Calculated properties

Task: estimate the r2SCAN+rVV10 result for Ba6Pt2AsI3 (C2/m).
Answer: states at the Fermi level per eV per atom of its element (Ba 5d) 0.90, states at the Fermi level per eV per atom of its element (Pt 5d) 0.031, states at the Fermi level per eV per atom of its element (As 4s) 0.017, states at the Fermi level per eV per atom of its element (As 4p) 0.32 and states at the Fermi level per eV per atom of its element (I 5p) 0.056

Q: What does DFT-r2SCAN give for MgZrIr2 (Fm-3m)?
A: The states at the Fermi level per eV per atom of its element (Zr 4d) is 0.044 and the states at the Fermi level per eV per atom of its element (Ir 5d) is 0.093.

Q: What does DFT-r2SCAN give for Ti5Co4Ir (P4/mmm)?
A: The states at the Fermi level per eV per atom of its element (Ti 3d) is 0.74, the states at the Fermi level per eV per atom of its element (Co 3d) is 0.18 and the states at the Fermi level per eV per atom of its element (Ir 5d) is 0.19.

Q: What does DFT-r2SCAN give for ScHf2B6 (P6/mmm)?
A: The states at the Fermi level per eV per atom of its element (Sc 3d) is 0.35, the states at the Fermi level per eV per atom of its element (Hf 5d) is 0.32 and the states at the Fermi level per eV per atom of its element (B 2p) is 0.061.

Task: estimate the DFT-r2SCAN result for Ba2AgAu3Zn4 (P-4m2).
Answer: states at the Fermi level per eV per atom of its element (Ba 5d) 0.66, states at the Fermi level per eV per atom of its element (Ag 4d) 0.031, states at the Fermi level per eV per atom of its element (Au 5d) 0.051 and states at the Fermi level per eV per atom of its element (Zn 3d) 0.004

Task: estimate the DFT-r2SCAN result for Ca3Pd2Ag4 (C2/m).
Answer: states at the Fermi level per eV per atom of its element (Ca 3d) 0.33, states at the Fermi level per eV per atom of its element (Pd 4d) 0.14 and states at the Fermi level per eV per atom of its element (Ag 4d) 0.033

Task: estimate the r2SCAN+rVV10 result for CrTi3S8 (R-3m).
Answer: states at the Fermi level per eV per atom of its element (Cr 3d) 0.62, states at the Fermi level per eV per atom of its element (Ti 3d) 0.12 and states at the Fermi level per eV per atom of its element (S 3p) 0.34

Q: What does DFT-r2SCAN give for LaAlSn (I41md)?
A: The states at the Fermi level per eV per atom of its element (La 5d) is 0.21, the states at the Fermi level per eV per atom of its element (La 4f) is 0.043, the states at the Fermi level per eV per atom of its element (Al 3p) is 0.074, the states at the Fermi level per eV per atom of its element (Sn 5s) is 0.012 and the states at the Fermi level per eV per atom of its element (Sn 5p) is 0.050.

Q: What does DFT-r2SCAN give for Ba2RuN3 (Cmce)?
A: The states at the Fermi level per eV per atom of its element (Ba 5d) is 0.24, the states at the Fermi level per eV per atom of its element (Ru 4d) is 0.99 and the states at the Fermi level per eV per atom of its element (N 2p) is 0.34.

Task: estimate the DFT-r2SCAN result for Ca2FeNi3Ge4 (P-4m2).
Answer: states at the Fermi level per eV per atom of its element (Ca 3d) 0.30, states at the Fermi level per eV per atom of its element (Fe 3d) 0.98, states at the Fermi level per eV per atom of its element (Ni 3d) 0.45, states at the Fermi level per eV per atom of its element (Ge 4s) 0.026 and states at the Fermi level per eV per atom of its element (Ge 4p) 0.36

Task: estimate the DFT-r2SCAN result for YMgPt (Pnma).
Answer: states at the Fermi level per eV per atom of its element (Y 4d) 0.74 and states at the Fermi level per eV per atom of its element (Pt 5d) 0.13

Task: estimate the DFT-r2SCAN result for YMnNiC2 (I-4m2).
Answer: states at the Fermi level per eV per atom of its element (Y 4d) 0.58, states at the Fermi level per eV per atom of its element (Mn 3d) 0.87, states at the Fermi level per eV per atom of its element (Ni 3d) 0.24 and states at the Fermi level per eV per atom of its element (C 2p) 0.15

Q: What does DFT-r2SCAN give for LaNiP (P63/mmc)?
A: The states at the Fermi level per eV per atom of its element (La 5d) is 0.52, the states at the Fermi level per eV per atom of its element (La 4f) is 0.048, the states at the Fermi level per eV per atom of its element (Ni 3d) is 0.31 and the states at the Fermi level per eV per atom of its element (P 3p) is 0.17.

Q: What does DFT-r2SCAN give for Zr6AgAu (I4/mmm)?
A: The states at the Fermi level per eV per atom of its element (Zr 4d) is 0.68, the states at the Fermi level per eV per atom of its element (Ag 4d) is 0.032 and the states at the Fermi level per eV per atom of its element (Au 5d) is 0.046.

Task: estimate the DFT-r2SCAN result for La2Ir4GeSb3 (P-4m2).
Answer: states at the Fermi level per eV per atom of its element (Sb 5p) 0.30

Q: What does DFT-r2SCAN give for ScTi2Pd9 (P4/mmm)?
A: The states at the Fermi level per eV per atom of its element (Sc 3d) is 0.13, the states at the Fermi level per eV per atom of its element (Ti 3d) is 0.30 and the states at the Fermi level per eV per atom of its element (Pd 4d) is 0.057.